HSE06 gives hexagonal LaTa7O19 in P-6c2 a calculated E_gap of 4.72 eV. HSE06 gives NiV3O8 in C2 a calculated E_gap of 2.33 eV. r2SCAN gives cubic La3CoSn in Pm-3m (+1.6% (111) biaxial strain) a calculated E_gap of 0.00 eV. HSE06 predicts that orthorhombic BeCdSeTe in Pmm2 (+1.5% (100) biaxial strain) has a calculated E_gap of 1.59 eV. r2SCAN predicts that tetragonal TaIr4Al3 in P4/mmm has a calculated E_gap of 0.00 eV. r2SCAN+rVV10 predicts that monoclinic TlBa6Te2I3 in C2/m has a calculated E_gap of 0.00 eV. GW (G₀W₀@PBEsol) gives Sc2VAsO8 in Amm2 (+2.25% biaxial strain in the (001) plane, other dimensions held) a calculated E_gap of 5.62 eV. B1WC gives monoclinic Cd2Zn4STe2Se3 in Cm a calculated E_gap of 1.69 eV. HSE06 predicts that monoclinic TiBO3 in C2/c has a calculated E_gap of 2.54 eV. r2SCAN predicts that rhombohedral Tm2RuZn3 in R-3m (remark: 4f levels left out) has a calculated E_gap of 0.00 eV. HSE06 gives A7 Sb (+1.5% (10-10) biaxial strain) a calculated E_gap of 0.00 eV. In experiments on unstrained Sb (amorphous), the band gap is 0.1 eV. PBEsol+DMFT gives rhombohedral Ba2MnIn2O6 in R-3m a calculated E_gap of 0.80 eV. r2SCAN gives orthorhombic SrRhZn2 in Cmcm a calculated E_gap of 0.00 eV. LDA gives Sr2Si5N8 in Pmn21 a calculated E_gap of 3.18 eV. Experimentally, Sr2Si5N8 (Pmn21) has an optical gap of 4.4 eV (approximate, reflection spectrum). r2SCAN gives monoclinic ScP3O9 in Cc a calculated E_gap of 5.82 eV. HSE06 gives Cu2CdSnSe3Te in Aem2 a calculated E_gap of 0.49 eV. EV93 gives tetragonal MnPd in P4/mmm (+3% (001) biaxial strain) (remark: not the ground state) a calculated E_gap of 0.00 eV. r2SCAN gives rhombohedral Ca4TlPb3 in R-3m a calculated E_gap of 0.00 eV. HSE06 gives monoclinic MnFe3(PO4)4 in Pm a calculated E_gap of 2.90 eV. G0W0 with spin-orbit coupling gives monoclinic Rb2Y2B2TeO10 in P2_1/c a calculated E_gap of 6.01 eV. HSE06 gives orthorhombic RbKAs in Pmma a calculated E_gap of 0.09 eV. PBEsol+DMFT gives rhombohedral VP2S6 in R3 a calculated E_gap of 0.00 eV. r2SCAN predicts that trigonal TlSn4 in P-3m1 has a calculated E_gap of 0.00 eV. HSE06 predicts that C18H20CuN6O14 in P-1 has a calculated E_gap of 2.93 eV.